Calculated properties

Within DFT-LDA, chromium diantimonide (Pnn2) is found to have a total magnetic moment of 0.00 μB/formula unit. Ta4Cr2N3 (C2/m) was studied in GGA-PBEsol (remark: another spin order may be lower), where its total magnetic moment equals 1.93 μB/formula unit. Within r²SCAN, CuCrCl4 (P4/mmm) is found to have a total magnetic moment of 0.00 μB/formula unit. Within r2SCAN+rVV10, MnPd4Zn3 (Pmmm) is found to have a total magnetic moment of 4.68 μB/formula unit. Within r²SCAN, La2Co3Si5 (Ibam) is found to have a total magnetic moment of 0.00 μB/formula unit. Within HSE, BaYO(BO3) (Pnma) is found to have a total magnetic moment of 0.00 μB/formula unit. Sc2Re3Al (P63/mmc) was studied in r²SCAN, where its total magnetic moment equals 0.00 μB/formula unit. FeCo2Sn3 (Pmma) was studied in r²SCAN, where its total magnetic moment equals 0.00 μB/formula unit. Mn6SbO12 (P-1) was studied in HSE, where its total magnetic moment equals 23.00 μB/formula unit. Within GGA-PBE, V5Fe3CoSb4 (R3m) is found to have a total magnetic moment of 0.01 μB/formula unit. ScNi3Ru3P4 (P-6) was studied in r²SCAN, where its total magnetic moment equals 0.00 μB/formula unit. HfTi2TaNbC4N (Cm) was studied in r²SCAN, where its total magnetic moment equals 0.00 μB/formula unit. Within optB86b-vdW, TmPt2 (Fd-3m) (remark: 4f moments left out) is found to have a total magnetic moment of 0.00 μB/formula unit. Nd6Mg3GeSe14 (P3) was studied in r²SCAN (remark: 4f moments left out), where its total magnetic moment equals 0.00 μB/formula unit. Within r²SCAN, LiHf4Ta14Re16Bi4 (Cm) is found to have a total magnetic moment of 0.00 μB/formula unit. Yb2AmNbO6 (Pc) was studied in r²SCAN, where its total magnetic moment equals 6.0 μB/formula unit. Within r2SCAN+rVV10, vacancy-ordered double perovskite Cs2TcCl6 (Fm-3m) is found to have a total magnetic moment of 0.00 μB/formula unit. Within r2SCANh, Y4Bi4PdSn7O28 (P1) is found to have a total magnetic moment of 0.00 μB/formula unit. Mn3Fe6Ga3Ge2 (Pmm2) was studied in r²SCAN, where its total magnetic moment equals 24.2 μB/formula unit. Within HSE, cadmium orthogermanate (Imma) is found to have a total magnetic moment of 0.00 μB/formula unit. quadruple perovskite TbCu3Fe4O12 was studied in r2SCAN+U (remark: 4f moments left out), where its total magnetic moment equals 0.00 μB/formula unit. Within GGA-PBE, Ni2ZrAl (Fm-3m) is found to have a total magnetic moment of 0.00 μB/formula unit. Within r²SCAN, LaZn3P3 (P63/mmc) is found to have a total magnetic moment of 0.00 μB/formula unit. Na5Fe3As2O10 (P1) was studied in r2SCAN+U, where its total magnetic moment equals 0.00 μB/formula unit.